r2SCAN meta-GGA gives Sc₂Ni₂Rh₄P [No. 139] a heat of formation of -0.80 eV per atom. MS-B86bl gives Fe₆IrRh₂Au₃ [No. 12] (remark: doubtful: it includes the strain energy of another functional's geometry) a heat of formation of -0.04 eV per atom. r2SCAN meta-GGA predicts that MgZnSi2SbP3 [P1] has a heat of formation of -0.31 eV per atom. r2SCAN+U gives Cu₁₃Mg₃Co₄Pt₃Rh₃O₂₆ [No. 146] a heat of formation of -1.11 eV per atom. r2SCAN+rVV10 predicts that Ca₈Bi₅As [No. 82] has a heat of formation of -1.07 eV per atom. PET-OMat-S (machine-learned potential) gives ScHfZr₂ [No. 123] a heat of formation of 0.05 eV per atom. optB86b-vdW predicts that Cd₃Sn₃Se₂Te₄ [No. 12] (remark: doubtful: it includes the strain energy of another functional's geometry) has a heat of formation of -0.34 eV per atom. DFT-LDA gives SrCa₂Zn [No. 123] a heat of formation of -0.10 eV per atom. r2SCAN meta-GGA gives CuMgSe₂ [No. 156] a heat of formation of -0.72 eV per atom. r2SCAN meta-GGA gives Sc₂NiAgC [No. 123] a heat of formation of -0.42 eV per atom. r2SCAN+rVV10 gives KMg₅InO₇ [No. 10] a heat of formation of -2.65 eV per atom. r2SCAN meta-GGA predicts that Nd₂MgCu₂ [No. 127] has a heat of formation of -0.19 eV per atom. GGA-PBEsol gives Ba₂Rh₂Ga [No. 166] a heat of formation of -0.43 eV per atom. HSE06 hybrid DFT gives CoSnSb [No. 216] a heat of formation of 0.11 eV per atom. r2SCAN+U+rVV10 gives CsScVI6 [P312] a heat of formation of -1.25 eV per atom. r2SCAN+rVV10 predicts that RbZnInCl₆ [No. 163] has a heat of formation of -1.65 eV per atom. HSE06+D3 predicts that TiGeTe₄ [No. 36] has a heat of formation of -0.46 eV per atom. r2SCAN meta-GGA predicts that Sc4TiN5 [I4/mmm] has a heat of formation of -2.12 eV per atom. RPA@r2SCAN gives Ta₂Nb₃W [No. 166] a heat of formation of 0.10 eV per atom. r2SCAN meta-GGA gives Li₃Y₂AcS₆ [No. 12] a heat of formation of -2.08 eV per atom. r2SCAN meta-GGA gives Sr₅In₃ [No. 140] a heat of formation of -0.46 eV per atom. r2SCAN meta-GGA predicts that Sr₂PdAl₄Si₃ [No. 115] has a heat of formation of -0.41 eV per atom. r2SCAN meta-GGA predicts that 2H-barium nickelate has a heat of formation of -1.96 eV per atom. GGA-PBEsol predicts that CoNiSn₂ [No. 11] has a heat of formation of -0.02 eV per atom.